First-principles data

ScPd₂Si₂ (space group I4/mmm) was studied in r2SCAN meta-GGA, where its unit-cell volume equals 160.1 Å³ and its number of formula units Z equals 2.
half-Heusler MgCuBi was studied in DFT (PBEsol), where its unit-cell volume (12 atoms) equals 254.4 Å³.
Ta₂WB₆ (space group R3̄m) was studied in DFT (PBEsol), where its unit-cell volume (hexagonal axes, Z = 3) equals 241.6 Å³ and its volume per atom equals 8.948 Å³.
SbCNCl6 (space group Cm) was studied in r²SCAN+D4, where its unit-cell volume (Z = 2) equals 569.7 Å³ and its volume per atom equals 31.65 Å³.
Within PBE+D3(BJ), ordered Bi₂S₁.₅Se₁.₅ (space group C2/m) is found to have a unit-cell volume of 537.4 Å³ and a number of atoms in the cell of 20.
Ca2ZnAuN (space group P4/mmm) was studied in HSE06 hybrid DFT, where its unit-cell volume equals 96.34 Å³, its number of formula units Z equals 1 and its volume per atom equals 19.27 Å³.
KPN₂ (space group Fd3̄m) was studied in HSE06 hybrid DFT, where its unit-cell volume (32 atoms) equals 405.3 Å³.
Within r2SCAN meta-GGA, ScTaZr₆ (space group P6̄m2) is found to have a unit-cell volume (8 atoms) of 181.9 Å³.
Within r²SCAN+rVV10, Ni₂PbGa₂ (space group P6₃/mmc) is found to have a unit-cell volume (Z = 2) of 163.0 Å³.
Within r2SCAN meta-GGA, In₂MnTi₂S₆ (space group C2/m) is found to have a unit-cell volume (22 atoms) of 475.1 Å³.
Within DFT (PBE), gallium mononitride (GaN) (space group P6̄m2) is found to have a unit-cell volume of 20.72 Å³, a number of atoms in the cell of 2 and a volume per atom of 10.36 Å³.
Within r2SCAN meta-GGA, Co₂Ni (space group R3̄m) is found to have a unit-cell volume (hexagonal axes, 9 atoms) of 95.58 Å³.